We ran r2SCAN+rVV10 on HgCd2Br6 in C222 and found that its cell volume (18 atoms) is 589.7 Å³.
We ran MACE-MPA-0 (machine-learned potential) on HfTiZr2S8 in C222 and found that its cell volume is 552.7 Å³, its number of formula units Z is 2 and its volume per atom is 23.03 Å³.
When La2ScGaO6 in P4/mmm is calculated with MACE-MPA-0 (machine-learned potential), the cell volume is 127.4 Å³ and the number of formula units Z is 1.
When Mn4Fe5Si3 in Imm2 is calculated with SevenNet-0 (machine-learned potential), the cell volume (Z = 2) is 265.5 Å³.
We ran MACE-MPA-0 (machine-learned potential) on Zr3Si in Pmmn and found that its cell volume (8 atoms) is 157.4 Å³.
When Mn3RhPd2As3 in Amm2 is calculated with r2SCAN, the cell volume is 283.7 Å³ and the number of atoms in the cell is 18.
When Cd2Zn3STe4 in R3m is calculated with r2SCAN, the cell volume (hexagonal axes) is 877.3 Å³ and the number of atoms in the cell is 30.
We ran r2SCAN on Sr5Si2Bi in I4/mcm and found that its cell volume (32 atoms) is 1088 Å³ and its volume per atom is 34.00 Å³.
When Si(CN2)2 in Pn-3m is calculated with HSE06, the cell volume (Z = 2) is 292.5 Å³.
When KIrSe2 in R3m is calculated with PBEsol, the cell volume (hexagonal axes, Z = 3) is 270.4 Å³.
When K3Na2AlGe2S8 in P-1 is calculated with r2SCAN, the cell volume (Z = 2) is 841.3 Å³.
When GaSbO4 in P21/c is calculated with r2SCAN+rVV10, the cell volume is 128.9 Å³ and the number of atoms in the cell is 12.
We ran HSE06 on KNO3 in R32 and found that its cell volume (hexagonal axes, Z = 3) is 267.0 Å³.
We ran PET-MAD-S 1.6 (machine-learned potential) on cubic perovskite BiAlO3 in Pm-3m and found that its cell volume is 52.91 Å³, its number of formula units Z is 1 and its volume per atom is 10.58 Å³.
We ran PET-OMat-S (machine-learned potential) on VMoFe2As4 in Pm and found that its cell volume (Z = 1) is 121.1 Å³ and its volume per atom is 15.14 Å³.
When CsRbH2 in R3m is calculated with PBEsol, the cell volume (hexagonal axes) is 334.1 Å³ and the number of formula units Z is 3.
We ran r2SCAN+rVV10 on LiCaLaSe3 in Cmcm and found that its cell volume is 627.4 Å³, its number of atoms in the cell is 24 and its volume per atom is 26.14 Å³.
We ran r2SCAN on Ni7Ga4Si3 in R3 and found that its cell volume (hexagonal axes, 42 atoms) is 482.6 Å³.
We ran revPBE on wolframite-type MnMoO4 and found that its cell volume is 141.1 Å³ and its number of formula units Z is 2.
When PbSiC in P-3m1 is calculated with HSE12s, the cell volume (6 atoms) is 128.1 Å³.
When Al5P2As3 in R3m is calculated with LDA, the cell volume (hexagonal axes, 30 atoms) is 642.3 Å³.
When ZrTaGaC in P3m1 is calculated with MACE-MPA-0 (machine-learned potential), the cell volume is 250.2 Å³ and the number of atoms in the cell is 16.
We ran SCAN on CaPt6O8 in Pm-3 and found that its cell volume (Z = 1) is 183.2 Å³.
When Y2Nb2Ge2C in I4/mmm is calculated with r2SCAN, the cell volume is 272.4 Å³ and the number of atoms in the cell is 14.